Calculated properties

| compound | space group | method | result |
|---|---|---|---|
| Y2Te3 (yttrium telluride) | #12 | r2SCAN + spin-orbit coupling | SOC-induced split-off energy of the valence band 0.93 eV; valence-band spin splitting 0.00 meV; valence-band spin-splitting coefficient α 0.00 eV Å; spin-splitting energy ΔE (CB) 0.00 meV; SOC-induced spin-splitting parameter α (conduction band) 0.00 eV Å |
| Na3PS4 | #217 | r2SCAN + spin-orbit coupling | SOC-induced split-off energy of the valence band 0.046 eV; valence-band spin splitting 0.00 meV; spin-splitting energy ΔE (CB) 0.00 meV |
| LiTl2AgSe4 (lithium thallium silver selenide) | #82 | r2SCAN + spin-orbit coupling | SOC-induced split-off energy of the valence band 0.25 eV; valence-band spin splitting 0.00 meV; valence-band spin-splitting coefficient α 0.09 eV Å; spin-splitting energy ΔE (CB) 0.00 meV; SOC-induced spin-splitting parameter α (conduction band) 0.15 eV Å |